Computed values

At the PBEsol+DMFT level, HfZrNbN2 [#160] shows an electronic heat capacity coefficient γ of 4.790 mJ/(mol K²). According to PBEsol+DMFT, TiPtS4 [#109] has an electronic heat capacity coefficient γ of 2.022 mJ/(mol K²). At the PBEsol+DMFT level, RuCo4 [#87] shows an electronic heat capacity coefficient γ of 43.820 mJ/(mol K²). According to PBEsol+DMFT, Ta2MnFeIr2Al2 [#115] has an electronic heat capacity coefficient γ of 34.288 mJ/(mol K²). At the PBEsol+DMFT level, NiZn7 [#225] shows an electronic heat capacity coefficient γ of 4.384 mJ/(mol K²). At the PBEsol+DMFT level, TiCoSi [P-62m] shows an electronic heat capacity coefficient γ of 7.485 mJ/(mol K²). According to PBEsol+DMFT, Mg3TiCo4 [#123] has an electronic heat capacity coefficient γ of 17.496 mJ/(mol K²). According to PBEsol+DMFT, a (010) film of MgNi5 (~11 Å thick, outermost Ni replaced by Pt) has an electronic heat capacity coefficient γ of 47.430 mJ/(mol K²). According to PBEsol+DMFT, MoMn2Al [Fm-3m] has an electronic heat capacity coefficient γ of 37.088 mJ/(mol K²). According to PBEsol+DMFT, Sc4HfTiIn6 [#139] has an electronic heat capacity coefficient γ of 34.56 mJ/(mol K²). According to PBEsol+DMFT, Nb2Co [#140] has an electronic heat capacity coefficient γ of 7.155 mJ/(mol K²). According to PBEsol+DMFT, VCo [Pm-3m] has an electronic heat capacity coefficient γ of 28.86 mJ/(mol K²). According to PBEsol+DMFT, Zr2VTe6 [#12] has an electronic heat capacity coefficient γ of 87.444 mJ/(mol K²). According to PBEsol+DMFT, Cu3Co4Ge2 [P-3m1] has an electronic heat capacity coefficient γ of 51.084 mJ/(mol K²). According to PBEsol+DMFT, vanadium(IV) carbide (VC) [#187] has an electronic heat capacity coefficient γ of 7.396 mJ/(mol K²). Measurements on VC (Fm-3m) find a Sommerfeld coefficient of 3.14 mJ/(mol K²) (nearly stoichiometric composition). At the PBEsol+DMFT level, Hf6NiAs2 [#189] shows an electronic heat capacity coefficient γ of 13.806 mJ/(mol K²). At the PBEsol+DMFT level, Ti2Ru3RhAl2 [#119] shows an electronic heat capacity coefficient γ of 10.128 mJ/(mol K²). At the PBEsol+DMFT level, V3PN [#63] shows an electronic heat capacity coefficient γ of 11.620 mJ/(mol K²). According to PBEsol+DMFT, the (100) surface of BaRhPdSb2 [P4/nmm] (7.0 Å film) has an electronic heat capacity coefficient γ of 11.775 mJ/(mol K²). According to PBEsol+DMFT, PdPt3Ge8 [#221] has an electronic heat capacity coefficient γ of 7.60 mJ/(mol K²). According to PBEsol+DMFT, MoFeIr2 [I-4m2] has an electronic heat capacity coefficient γ of 12.240 mJ/(mol K²). At the PBEsol+DMFT level, CoPdNi4 [#156] shows an electronic heat capacity coefficient γ of 112.62 mJ/(mol K²). At the PBEsol+DMFT level, a (100) film of BaPd2Sb2 (thickness ≈ 7 Å) shows an electronic heat capacity coefficient γ of 7.150 mJ/(mol K²). According to PBEsol+DMFT, Ti2RuSi2 [#71] has an electronic heat capacity coefficient γ of 8.425 mJ/(mol K²).